Within HSE06, Na4CuO3 (space group Immm) is found to have a unit-cell volume (16 atoms) of 254.2 Å³ and a volume per atom of 15.89 Å³.
Y2Al3GaN6 (space group P1) was studied in PBEsol, where its volume of the unit cell equals 150.5 Å³ and its number of formula units Z equals 1.
CoPd (space group P-6m2) was studied in PET-OMat-S (machine-learned potential), where its volume of the conventional unit cell (Z = 1) equals 26.74 Å³ and its volume per atom equals 13.37 Å³.
Within PET-OMAD-S (machine-learned potential), Sr2Al3 (space group Fdd2) is found to have a unit-cell volume of 1086 Å³ and a number of formula units Z of 8.
Within r2SCAN, ScAuOSe (space group Cmme) is found to have a volume of the unit cell of 274.4 Å³ and a number of atoms in the cell of 16.
Within PET-OMAD-S (machine-learned potential), MgZnS2 (space group R3m) is found to have a unit cell volume (hexagonal axes) of 250.1 Å³ and a number of atoms in the cell of 12.
Cu3ScO6 (space group R-3m) was studied in r2SCAN, where its volume of the conventional unit cell (hexagonal axes, Z = 3) equals 435.6 Å³.
Within PBE, B2NAs (space group R3m) is found to have a cell volume V (hexagonal axes) of 119.1 Å³, a number of formula units Z of 3 and a volume per atom of 9.925 Å³.